Computed values

When Al2Ga3As5 [R3m, rhombohedral] is calculated with GFN1-xTB (tight binding), the conventional cell volume (hexagonal axes) is 692.0 Å³ and the number of formula units Z is 3.
When In5GaAs3Bi3 [P3m1, trigonal] is calculated with PET-MAD-S 1.6 (machine-learned potential), the conventional cell volume is 386.3 Å³ and the number of formula units Z is 1.
When BiScO3 [R3m] is calculated with DFT (PBEsol), the cell volume (hexagonal axes) is 216.9 Å³, the number of formula units Z is 3 and the volume per atom is 14.46 Å³.
When Y2NiSiO6 [P21/c] is calculated with hybrid DFT (HSE06), the unit-cell volume is 206.0 Å³ and the number of formula units Z is 2.